We ran r2SCAN meta-GGA on MgZn6Ga6 (Immm) and found that its permittivity at 633 nm (ε1) is -47 and its permittivity at 633 nm (ε2) is 31. We ran r2SCAN meta-GGA on LuRhGe (Pnma, no. 62) and found that its permittivity at 633 nm (ε1) is 5.1 and its permittivity at 633 nm (ε2) is 13. When Cu6AuGa2 (Immm, no. 71) is calculated with r2SCAN meta-GGA, the permittivity at 633 nm (ε1) is -17 and the permittivity at 633 nm (ε2) is 11. When V4ZnC2As (P-6m2, no. 187) is calculated with r2SCAN meta-GGA, the permittivity at 633 nm (ε1) is -0.46 and the permittivity at 633 nm (ε2) is 20. We ran r2SCAN meta-GGA on LaScW2C3 (Cm, no. 8) and found that its permittivity at 633 nm (ε1) is -0.13 and its permittivity at 633 nm (ε2) is 14. We ran r2SCAN meta-GGA on NbNiRu (Amm2, no. 38) and found that its permittivity at 633 nm (ε1) is 2.1 and its permittivity at 633 nm (ε2) is 42. When La3Mg3TlIn2 (P-62m, no. 189) is calculated with r2SCAN meta-GGA, the permittivity at 633 nm (ε1) is -6.2 and the permittivity at 633 nm (ε2) is 30. When MgCuGe (I4/mmm, no. 139) is calculated with r2SCAN meta-GGA, the permittivity at 633 nm (ε1) is -4.0 and the permittivity at 633 nm (ε2) is 13. When SrHfP2 (R3m) is calculated with r2SCAN meta-GGA, the permittivity at 633 nm (ε1) is 2.4 and the permittivity at 633 nm (ε2) is 15. When Fe2AlGe (P4/mmm, no. 123) is calculated with r2SCAN meta-GGA, the permittivity at 633 nm (ε1) is 2.3 and the permittivity at 633 nm (ε2) is 17. When WCo8 (I4/mmm) is calculated with r2SCAN meta-GGA, the permittivity at 633 nm (ε1) is -2.1 and the permittivity at 633 nm (ε2) is 34. We ran r2SCAN meta-GGA on ZrPdGa5 (P4/mmm) and found that its permittivity at 633 nm (ε1) is -0.81 and its permittivity at 633 nm (ε2) is 25. When Ag3O (P-31m, no. 162) is calculated with r2SCAN meta-GGA, the permittivity at 633 nm (ε1) is 8.1 and the permittivity at 633 nm (ε2) is 11. We ran r2SCAN meta-GGA on Au2InBi (R-3m, no. 166) and found that its permittivity at 633 nm (ε1) is -25 and its permittivity at 633 nm (ε2) is 17. When FeCo2AuN (P4/mmm, no. 123) is calculated with r2SCAN meta-GGA, the permittivity at 633 nm (ε1) is 5.1 and the permittivity at 633 nm (ε2) is 19. We ran r2SCAN meta-GGA on ScCuGa5 (P4/mmm, no. 123) and found that its permittivity at 633 nm (ε1) is -8.3 and its permittivity at 633 nm (ε2) is 32. We ran r2SCAN meta-GGA on CaCu6Al5 (Fddd) and found that its permittivity at 633 nm (ε1) is -5.6 and its permittivity at 633 nm (ε2) is 25. When AgBiIn4Se8 (R3m, no. 160) is calculated with r2SCAN+rVV10, the permittivity at 633 nm (ε1) is 12 and the permittivity at 633 nm (ε2) is 3.2. We ran r2SCAN meta-GGA on ScIr2Sn2 (Pmmn, no. 59) and found that its permittivity at 633 nm (ε1) is 5.0 and its permittivity at 633 nm (ε2) is 18. When La2Rh3CuP4 (P-4m2, no. 115) is calculated with r2SCAN meta-GGA, the permittivity at 633 nm (ε1) is -0.45 and the permittivity at 633 nm (ε2) is 10. We ran r2SCAN meta-GGA on Mo2Rh (I4/mmm) and found that its permittivity at 633 nm (ε1) is -1.1 and its permittivity at 633 nm (ε2) is 40. We ran r2SCAN meta-GGA on Sc3Mg4Al (Immm) and found that its permittivity at 633 nm (ε1) is -12 and its permittivity at 633 nm (ε2) is 21. When BaRhBiSb (P4/nmm, no. 129) is calculated with r2SCAN+rVV10, the permittivity at 633 nm (ε1) is -4.2 and the permittivity at 633 nm (ε2) is 8.6. When Ba2Mo3As3 (P-6m2) is calculated with r2SCAN meta-GGA, the permittivity at 633 nm (ε1) is 15 and the permittivity at 633 nm (ε2) is 13. When Ca2Pt4AgSn3 (P-4m2) is calculated with r2SCAN meta-GGA, the permittivity at 633 nm (ε1) is -8.6 and the permittivity at 633 nm (ε2) is 13. When Ni2IrZn4 (I4/mmm, no. 139) is calculated with r2SCAN meta-GGA, the permittivity at 633 nm (ε1) is -3.4 and the permittivity at 633 nm (ε2) is 21. When IrPd2Zn3Ga3 (P-62m, no. 189) is calculated with r2SCAN meta-GGA, the permittivity at 633 nm (ε1) is -5.4 and the permittivity at 633 nm (ε2) is 19. We ran r2SCAN+rVV10 on Sr2LaZn2As4 (C2/m) and found that its permittivity at 633 nm (ε1) is 13 and its permittivity at 633 nm (ε2) is 4.0. When PdCu6Sn (P-6m2, no. 187) is calculated with r2SCAN meta-GGA, the permittivity at 633 nm (ε1) is -18 and the permittivity at 633 nm (ε2) is 18. When CeCoGa (C2/m, no. 12) is calculated with r2SCAN meta-GGA, the permittivity at 633 nm (ε1) is 7.6 and the permittivity at 633 nm (ε2) is 20. We ran r2SCAN meta-GGA on BaMgAg2Au (Imm2, no. 44) and found that its permittivity at 633 nm (ε1) is -10 and its permittivity at 633 nm (ε2) is 9.8. When Y3ScNi8 (R3m, no. 160) is calculated with r2SCAN meta-GGA, the permittivity at 633 nm (ε1) is -11 and the permittivity at 633 nm (ε2) is 27.